* Cr1 Ho2 O6 in P2_1/m: r²SCAN direction-averaged CLTE at 300 K (full QHA with r2SCAN) 7.2 ppm/°C, r²SCAN fraction of the positive part of CTE(300 K) compensated by modes with γ_i < 0 11 %
* melilite-type Ca2BeSi2O7: r²SCAN direction-averaged CLTE at 300 K (full QHA with r2SCAN) 8.1 ppm/°C, r²SCAN fraction of the positive part of CTE(300 K) compensated by modes with γ_i < 0 0.0 %